First-principles data

MgAgIn (I4mm) by DFT (r2SCAN) => unscreened Drude plasma frequency ħω_p 7.11 eV, minimum principal-axis bare plasma energy ħω_p,min 3.45 eV, lowest plasmon energy 10.23 eV, Q_LSP (−ε′/ε″) at 633 nm 0.31, solar absorptance of an opaque sample 23 %, daylight transmittance of a 10 nm film 13 %
Fm-3m HfN(100) on Pnma CaZrO3(001) by r2SCAN+rVV10 (remark: this method failed a lab check: work of separation) => work of separation W_sep 2.09 J m-2
Hf₃Se₂ (I4/mmm, tetragonal) by DFT (r2SCAN) => median phonon energy weighted by contribution to the resistivity at 77 K 9.7 meV
Ca(SCN)₂·4H₂O (P3₂21, trigonal) by r2SCAN+rVV10 and r2SCAN => maximum longitudinal piezoelectric coefficient e_33* 0.02 C/m², largest longitudinal piezoelectric charge coefficient 1.6 pC/N, maximum shear piezoelectric charge constant 3.1 pC/N, unsigned hydrostatic piezo coefficient d_h 0.0 pC/N, maximum g_33 over all directions 36.4 mV m/N, maximum thickness-mode electromechanical coupling coefficient k_t² 0.0 %